B1 sodium fluoride was studied in r2SCAN, where its cell volume V (8 atoms) equals 96.96 Å³.
NaLi2Se3S6 (Imm2) was studied in HSE06, where its cell volume V (24 atoms) equals 531.2 Å³.
Within r2SCAN, diyttrium triselenide (R-3c) is found to have a cell volume V (hexagonal axes) of 866.1 Å³ and a number of atoms in the cell of 30.
Within r2SCAN, Y2Ga3N5 (Imm2) is found to have a cell volume V (Z = 2) of 256.1 Å³.
Within PBEsol, PuOsB4 (Cmmm) (remark: not the ground state) is found to have a cell volume V of 240.0 Å³ and a number of formula units Z of 4.
Within r2SCAN, SrEu3Mg4Bi8 (Amm2) is found to have a cell volume V of 996.7 Å³, a number of formula units Z of 2 and a volume per atom of 31.15 Å³.
Within r²SCAN+rVV10, L12 HfIr3 is found to have a cell volume V of 60.68 Å³ and a number of formula units Z of 1.
Within PET-OMAD-S (machine-learned potential), Zr3Si3N8 (P-6) is found to have a cell volume V (14 atoms) of 189.0 Å³ and a volume per atom of 13.50 Å³.
Within PBEsol, Pb3TiO6 (P4bm) is found to have a cell volume V (40 atoms) of 591.6 Å³.
hcp elemental terbium was studied in LDA, where its cell volume V equals 57.62 Å³ and its number of atoms in the cell equals 2.
Within vdW-DF2, Ag2GeTe2S (Cmc2_1) is found to have a cell volume V (24 atoms) of 765.6 Å³.
BaZrTe3 (Pnma) was studied in r²SCAN+rVV10, where its cell volume V equals 670.4 Å³ and its number of formula units Z equals 4.
Within r2SCAN, Ti5C3N2 (R-3m) is found to have a cell volume V (hexagonal axes, Z = 3) of 295.8 Å³.
Na3SrNiGe (P4/nmm) was studied in PBEsol, where its cell volume V (Z = 2) equals 350.4 Å³ and its volume per atom equals 29.20 Å³.
HoCuGeCl6 (R3) was studied in r2SCAN, where its cell volume V (hexagonal axes, Z = 3) equals 710.9 Å³.
Within r2SCAN, CsFeSiO4 (Imm2) is found to have a cell volume V (Z = 4) of 482.2 Å³.
KAg3SnSe4 (P-43m) was studied in r2SCAN, where its cell volume V equals 289.7 Å³ and its number of atoms in the cell equals 9.
Within HSE06, In2B2NAs3 (Amm2) (remark: doubtful: it relaxed to a cell whose proportions differ from the given one's by over 8%) is found to have a cell volume V (16 atoms) of 300.0 Å³.
Within PBEsol, V5CAs3 (P6_3/mcm) is found to have a cell volume V (Z = 2) of 223.0 Å³.
Within r2SCAN, Hg3ZrSe2Br6 (P2_1/c) is found to have a cell volume V of 747.8 Å³ and a number of formula units Z of 2.
NbV2Si6 (C222) was studied in PET-MAD-S 1.6 (machine-learned potential), where its cell volume V (18 atoms) equals 236.2 Å³.
ordered Mg0.5Zn0.5S (I4_1/amd) was studied in LDA, where its cell volume V (16 atoms) equals 262.0 Å³.
Nd3CuSiS7 (P6_3) was studied in r2SCAN, where its cell volume V (Z = 2) equals 519.8 Å³.
Hf2VSe4Te2 (C2/m) was studied in r²SCAN+D3(BJ), where its cell volume V equals 454.3 Å³, its number of formula units Z equals 2 and its volume per atom equals 25.24 Å³.